Compound	Space group	System	Method	Remark	Energy of formation [eV]
CdHgTe2	R3m	neutral mercury-on-tellurium antisite (HgTe) (next to 1 Cd and 3 Hg), 28-atom cell, μi = μi(pure element)	DFT (PBEsol)	-	1.9
HgZnS2	R3m	neutral Hg vacancy, 28-atom cell, from the pure elements	r2SCAN meta-GGA	-	2.4
Se5S	C2	neutral Se vacancy (site 3 of 3), 36-atom cell, Se-rich	DFT-LDA	doubtful: it includes the strain energy of another functional's geometry	1.5
wurtzite GaAs	-	neutral gallium-on-arsenic antisite (GaAs), As-rich environment, 36 atoms per supercell	PET-OMat-S+D3(BJ) (machine-learned potential)	-	2.5
La2FeAlO6	R-3	neutral Fe-on-La antisite, 40-atom cell, from the pure elements	DFT (PBEsol)	not the ground state; doubtful: it includes the strain energy of another functional's geometry	10.2
SnGe4Si	P3m1	neutral copper in an interstitial position (Cu_i), 54-atom cell, μi = μi(pure element)	r2SCAN meta-GGA	doubtful	1.6
WMo3Se8	Pmm2	neutral Mo-on-Se antisite (site 4 of 4), 24-atom cell, from the pure elements	rev-vdW-DF2	-	4.9
SnGeO2	P4/nmm	neutral Li interstitial, 32-atom cell, from the pure elements	DFT-LDA	doubtful: it includes the strain energy of another functional's geometry	0.1
Ta2NbC3	P-3m1	neutral vacancy on the carbon sublattice (VC) (next to 6 Ta), 24-atom cell, μi = μi(pure element)	r2SCAN meta-GGA	-	0.8
Sn3Si5	P1	neutral silicon-on-tin antisite (SiSn) (next to 1 Si and 3 Sn), Si-rich environment, 32 atoms per supercell	DFT (PBE)	doubtful: it includes the strain energy of another functional's geometry	-0.1
GaB4P5	Cm	neutral gallium-on-phosphorus antisite (GaP) (site 1 of 5), 30-atom cell, μi = μi(pure element)	DFT (PBEsol)	-	2.4
Fe3Co2Ni	P4/mmm	neutral iron-on-nickel antisite (FeNi), 24-atom cell, μi = μi(pure element)	MACE-MPA-0 (machine-learned potential)	-	-0.3
GeSb2Te4	-	neutral Sb vacancy (site 1 of 2) in a sheet, 28-atom cell, from the pure elements	r2SCAN meta-GGA	doubtful: it includes the strain energy of another functional's geometry	0.9
Mg6S5Se	P3m1	neutral native magnesium interstitial (Mg_i), 36-atom cell, μi = μi(pure element)	PET-OMAD-S (machine-learned potential)	-	1.9
Ba4ICl7	Pm	neutral vacancy on the chlorine sublattice (VCl) (site 6 of 7), 24-atom cell, μi = μi(pure element)	DFT-LDA	-	4.6
Na4MgGe2Se6	C2	neutral vacancy on the germanium sublattice (VGe), in the germanium-rich limit	r²SCAN+rVV10	-	2.9
Ni20B6Sn3	Fm-3m	neutral vacancy on the boron sublattice (VB), 29-atom cell, μi = μi(pure element)	DFT (PBEsol)	doubtful	2.0
GeBi2Te4	-	neutral bismuth-on-germanium antisite (BiGe) in a sheet, in-plane strain εxx = εyy = +3%, 28 atoms per cell, elemental reference states	DFT (PBE)	-	-0.3
Al4As3P	P-43m	neutral aluminum-on-phosphorus antisite (AlP), 64-atom cell, μi = μi(pure element)	DFT (PBEsol)	-	4.1
monoclinic HfO2	P21/c	neutral native hafnium interstitial (Hf_i), Hf-rich environment, 24 atoms per supercell	DFT (PBEsol)	doubtful: it includes the strain energy of another functional's geometry	5.0
GdRuPdSi2	I-4m2	neutral vacancy on the silicon sublattice (VSi), 25-atom cell, μi = μi(pure element)	DFT (PBE)	-	3.0
CaFeO3	Imma	neutral vacancy on the oxygen sublattice (VO), in the oxygen-rich limit	r²SCAN+U	-	1.0
SiGe	P3m1	neutral vacancy on the silicon sublattice (VSi) (next to 3 Ge and 1 Si), Ge-rich environment, 24 atoms per supercell	DFT (PBE)	doubtful	2.4
InGaP2	P3m1	neutral vacancy on the indium sublattice (VIn) (site 1 of 2), 32-atom cell, μi = μi(pure element)	AM05	doubtful: it includes the strain energy of another functional's geometry	3.2
MgCu2-type CaAl2	-	neutral carbon in an interstitial position (C_i), Al-rich environment, 24 atoms per supercell	PET-MAD-S 1.6 (machine-learned potential)	-	1.5
TaNbCo4	F-43m	neutral tantalum-on-cobalt antisite (TaCo), 24-atom cell, μi = μi(pure element)	PET-OMat-S (machine-learned potential)	-	0.7
Li8TiO6	P63cm	neutral O vacancy (next to 4 Li and 1 Ti), 30-atom cell, from the pure elements	DFT (PBEsol)	-	6.4
K3NbO8	I-42m	neutral vacancy on the potassium sublattice (VK) (12-fold site), 24-atom cell, μi = μi(pure element)	DFT (PBEsol)	-	3.9
Mo2S2TeSe	P3m1	neutral vacancy on the sulfur sublattice (VS) (site 4 of 4), 36-atom cell, μi = μi(pure element)	DFT-LDA	doubtful: it includes the strain energy of another functional's geometry	3.8
NbWSSe3	P3m1	neutral vacancy on the selenium sublattice (VSe) (site 1 of 3), 24-atom cell, μi = μi(pure element)	DFT (PBEsol)	doubtful: it includes the strain energy of another functional's geometry	3.3
In2GaAlSb4	P1	neutral vacancy on the antimony sublattice (VSb) (next to 1 Al, 2 Ga and 1 In), 32-atom cell, μi = μi(pure element)	DFT (PBE)	-	2.6
MgAl3B8	Pmmm	neutral magnesium-on-aluminum antisite (MgAl) (site 2 of 2), 48-atom cell, μi = μi(pure element)	r2SCAN meta-GGA	-	-0.7